tetragonal Ta4W3Cr (space group No. 123) was studied in r2SCAN, where its energy above the convex hull equals 46 meV/atom, its cohesive energy (E_coh) equals 7.44 eV/atom, its DOS at E_F equals 0.73 per eV per atom, its γ_band equals 13.76 mJ/(mol K²), its crystal density equals 16.84 g/cm^3 and its formation energy with SOC equals -0.037 eV/atom.
monoclinic V2Ni8Ir (space group No. 12) was studied in r2SCAN, where its energy above the convex hull equals 107 meV/atom, its cohesive energy (E_coh) equals 4.98 eV/atom, its DOS at E_F equals 0.88 per eV per atom, its γ_band equals 23.0 mJ/(mol K²), its crystal density equals 10.29 g/cm^3 and its formation energy with SOC equals -0.100 eV/atom.
Within r2SCAN, cubic ScHfCu4 (space group No. 216) is found to have an energy above the convex hull of 87 meV/atom, a cohesive energy (E_coh) of 4.46 eV/atom, a DOS at E_F of 0.71 per eV per atom, a γ_band of 10.02 mJ/(mol K²), a crystal density of 9.02 g/cm^3 and a formation energy with SOC of -0.131 eV/atom.
Within r2SCAN, Hf4Nb2Sn3C3 (space group C2/c) is found to have an energy above the convex hull of 8 meV/atom, a cohesive energy (E_coh) of 6.63 eV/atom, a DOS at E_F of 0.37 per eV per atom, a γ_band of 10.4 mJ/(mol K²), a crystal density of 10.7 g/cm^3 and a formation energy with SOC of -0.718 eV/atom.
Pt2B (space group Pnma) was studied in r2SCAN, where its energy above the convex hull equals 70 meV/atom, its cohesive energy (E_coh) equals 6.07 eV/atom, its DOS at E_F equals 0.31 per eV per atom, its γ_band equals 2.19 mJ/(mol K²), its crystal density equals 16.53 g/cm^3 and its formation energy with SOC equals -0.175 eV/atom.
Within r2SCAN, monoclinic Ba2GdZrO6 (space group No. 12) is found to have an energy above the convex hull of 82 meV/atom, a cohesive energy (E_coh) of 6.33 eV/atom, a DOS at E_F of 0.64 per eV per atom, a γ_band of 15.0 mJ/(mol K²) and a crystal density of 6.46 g/cm^3.
Ca3Ag7Ga4 (space group C2/m) was studied in r2SCAN, where its energy above the convex hull equals 34 meV/atom, its cohesive energy (E_coh) equals 2.99 eV/atom, its DOS at E_F equals 0.39 per eV per atom, its γ_band equals 12.9 mJ/(mol K²) and its crystal density equals 6.76 g/cm^3.
Within r2SCAN, NdPtSi (space group I41md) (remark: 4f levels left out) is found to have an energy above the convex hull of 0.0 meV/atom, a DOS at E_F of 0.66 per eV per atom, a γ_band of 4.71 mJ/(mol K²), a crystal density of 9.53 g/cm^3 and a formation energy with SOC of -1.225 eV/atom.